Computed values

| compound | space group | functional | remark | result |
|---|---|---|---|---|
| Ta4WRe | P4/mmm | vdW-DF3-opt1 | - | unit-cell volume 100.8 Å³; number of atoms in the cell 6; volume per atom 16.79 Å³ |
| HfO₄Zr | Pc | SevenNet-0 (machine-learned potential) | - | unit-cell volume (12 atoms) 138.0 Å³ |
| Ba₄BiO₂P₂SbZn₄ | P1 | PBEsol | doubtful: it relaxed to a cell whose proportions differ from the given one's by over 8% | unit-cell volume (Z = 1) 325.9 Å³ |
| As₂CrCu₃ | P4̄m2 | r2SCAN | - | unit-cell volume 86.62 Å³; number of atoms in the cell 6 |
| SnV₆W | Pm3̄ | GAM | - | unit-cell volume 117.6 Å³; number of formula units Z 1 |
| Bi₁₂O₂₀Si | I23 | PBE0 | - | unit-cell volume (Z = 2) 1049 Å³ |
| As₆GaIn₃Sb₂ | P3m1 | PBEsol | - | unit-cell volume (12 atoms) 337.6 Å³; volume per atom 28.14 Å³ |
| CaCuO2 | P4/mmm | r2SCAN | - | unit-cell volume 46.48 Å³; number of atoms in the cell 4 |
| NiSbSn | F4̄3m | SCAN | - | unit-cell volume 247.7 Å³; number of atoms in the cell 12; volume per atom 20.64 Å³ |
| AgAlAu₂ | P4/mmm | r²SCAN+D3(BJ) | - | unit-cell volume 65.41 Å³; number of atoms in the cell 4 |
| K₂Mn₂O₆Te | C2/m | r²SCAN+U | - | unit-cell volume (22 atoms) 324.5 Å³ |
| CMgN₂ | R3̄m | HSEsol | - | unit-cell volume (hexagonal axes, Z = 3) 128.2 Å³; volume per atom 10.68 Å³ |
| Ge₂Ni₈Sb | C2/m | r2SCAN | - | unit-cell volume 263.1 Å³; number of atoms in the cell 22; volume per atom 11.96 Å³ |
| TiSnS4 | Imma | MACE-MPA-0 (machine-learned potential) | - | unit-cell volume (24 atoms) 532.3 Å³ |
| PtAg | P-3m1 | PET-OMat-S (machine-learned potential) | - | unit-cell volume (4 atoms) 65.76 Å³ |
| Au₂BaZn | R3̄m | r2SCAN | - | unit-cell volume (hexagonal axes) 304.7 Å³; number of atoms in the cell 12 |